Calculated properties

At the r2SCAN meta-GGA level, ThRuIn in C2/m shows a formation enthalpy of -0.58 eV/atom.

At the r2SCAN meta-GGA level, Mg6Pd5Sb in Immm, #71 shows a formation enthalpy of -0.62 eV/atom.

At the r2SCAN meta-GGA level, Y2Au3Ge in Pmm2, #25 shows a formation enthalpy of -0.86 eV/atom.

According to r2SCAN meta-GGA, Na4Ca2MgGe2N6 in C2/m, #12 has a formation enthalpy of -0.52 eV/atom.

At the r2SCAN+U+rVV10 level, LiV3I8 in R-3m, #166 shows a formation enthalpy of -0.81 eV/atom.

According to r2SCAN meta-GGA, ScCoNiP2 in I-4m2 has a formation enthalpy of -0.97 eV/atom.

At the MACE-MPA-0 (machine-learned potential) level, Ti6Al2C in Fm-3m, #225 shows a formation enthalpy of -0.46 eV/atom.

At the MS-PBEl level, Mo2CrMn3 in R-3m (remark: doubtful: the reference from which the result counts may be unsound) shows a formation enthalpy of 0.11 eV/atom.

According to r2SCAN meta-GGA, MnNi6Zn in P4/mmm, #123 has a formation enthalpy of -0.15 eV/atom.

According to optB88-vdW, RbK2LaBr6 in R3, #146 has a formation enthalpy of -2.17 eV/atom.

According to rSCAN, Ca2GeS3 in C2/c, #15 (remark: doubtful: it includes the strain energy of another functional's geometry) has a formation enthalpy of -1.67 eV/atom.

At the AM05 level, ZnInGaSe2STe in P1, #1 (remark: doubtful: it includes the strain energy of another functional's geometry) shows a formation enthalpy of -0.53 eV/atom.